L21 Pd2TiIn / r2SCAN meta-GGA / minimum palladium–indium bond distance d_min 2.77 Å / minimum palladium–titanium bond distance d_min 2.77 Å
Ni4Cu3Ge (space group Pmma) / r2SCAN meta-GGA / minimum nickel–copper bond distance d_min 2.43 Å / minimum nickel–germanium bond distance d_min 2.46 Å
CaY3Al2 (space group Pmma) / r2SCAN meta-GGA / minimum yttrium–aluminum bond distance d_min 3.02 Å / smallest calcium–calcium separation d_min 3.35 Å / smallest yttrium–yttrium separation d_min 3.35 Å
C12H8BrFO (space group Cc) / r2SCAN+rVV10 / minimum carbon–hydrogen bond distance d_min 1.08 Å / minimum carbon–fluorine bond distance d_min 1.36 Å / smallest carbon–carbon separation d_min 1.38 Å / minimum carbon–oxygen bond distance d_min 1.38 Å / minimum carbon–bromine bond distance d_min 1.90 Å
Y4Co4Al (space group C2/m) / r2SCAN meta-GGA / smallest cobalt–cobalt separation d_min 2.24 Å / minimum cobalt–aluminum bond distance d_min 2.52 Å / minimum yttrium–cobalt bond distance d_min 2.86 Å
cesium uranate (space group I4/mmm) / r2SCAN meta-GGA / minimum uranium–oxygen bond distance d_min 1.92 Å / minimum cesium–oxygen bond distance d_min 3.14 Å
AuSn4As3 (space group R3m) / r2SCAN+rVV10 / minimum tin–arsenic bond distance d_min 2.63 Å / minimum gold–tin bond distance d_min 2.66 Å
LaCo2BC (space group Cmcm) / r2SCAN meta-GGA / minimum cobalt–carbon bond distance d_min 1.78 Å / minimum cobalt–boron bond distance d_min 2.21 Å / minimum lanthanum–carbon bond distance d_min 2.60 Å
SrCaMg (space group Pnma) / r2SCAN meta-GGA / minimum calcium–magnesium bond distance d_min 3.48 Å / minimum strontium–magnesium bond distance d_min 3.56 Å
SrSnSe2 (space group Cm) / r2SCAN+rVV10 / minimum tin–selenium bond distance d_min 2.79 Å / minimum strontium–selenium bond distance d_min 3.07 Å
Sc6ZrSn (space group P4/mmm) / r2SCAN meta-GGA / minimum scandium–zirconium bond distance d_min 3.18 Å / smallest scandium–scandium separation d_min 3.20 Å / minimum scandium–tin bond distance d_min 3.25 Å
Na2HgI4 (space group Fd-3m) / r2SCAN+rVV10 / minimum mercury–iodine bond distance d_min 2.83 Å / minimum sodium–iodine bond distance d_min 3.16 Å
La6Ni2Ir (space group P21/c) / r2SCAN meta-GGA / minimum lanthanum–iridium bond distance d_min 2.78 Å / minimum lanthanum–nickel bond distance d_min 2.78 Å
Ti2NiRu (space group P4/mmm) / r2SCAN meta-GGA / minimum titanium–nickel bond distance d_min 2.61 Å / minimum titanium–ruthenium bond distance d_min 2.64 Å
Ba3SrNi (space group Pm-3m) / r2SCAN meta-GGA / minimum barium–nickel bond distance d_min 3.15 Å / minimum barium–strontium bond distance d_min 4.45 Å
Ta3Fe (space group Pm-3n) / r2SCAN meta-GGA / smallest tantalum–tantalum separation d_min 2.54 Å / minimum tantalum–iron bond distance d_min 2.84 Å
CaMgMnF6 (space group P-31c) / r2SCAN+U / minimum magnesium–fluorine bond distance d_min 1.99 Å / minimum manganese–fluorine bond distance d_min 2.15 Å / minimum calcium–fluorine bond distance d_min 2.25 Å
SrPdCu (space group P-6m2) / r2SCAN meta-GGA / minimum palladium–copper bond distance d_min 2.49 Å / minimum strontium–palladium bond distance d_min 3.26 Å
Pd12InSn3 (space group P4/mmm) / r2SCAN meta-GGA / minimum palladium–tin bond distance d_min 2.80 Å / smallest palladium–palladium separation d_min 2.82 Å / minimum palladium–indium bond distance d_min 2.83 Å
SrCaMnRuO6 (space group P21) / r2SCAN+U / minimum manganese–oxygen bond distance d_min 1.89 Å / minimum ruthenium–oxygen bond distance d_min 1.94 Å / minimum calcium–oxygen bond distance d_min 2.38 Å / minimum strontium–oxygen bond distance d_min 2.45 Å
Zr2CuBi3 (space group P-4m2) / r2SCAN meta-GGA / minimum copper–bismuth bond distance d_min 2.86 Å / minimum zirconium–bismuth bond distance d_min 3.02 Å
Pt3SnSb5 (space group P2/m) / r2SCAN meta-GGA / minimum platinum–antimony bond distance d_min 2.65 Å / minimum platinum–tin bond distance d_min 2.68 Å
CoNi4 (space group R-3m) / r2SCAN meta-GGA / smallest cobalt–cobalt separation d_min 2.46 Å / smallest nickel–nickel separation d_min 2.46 Å
TlLaCl4 (space group Pnma) / r2SCAN+rVV10 / minimum lanthanum–chlorine bond distance d_min 2.89 Å / minimum thallium–chlorine bond distance d_min 3.13 Å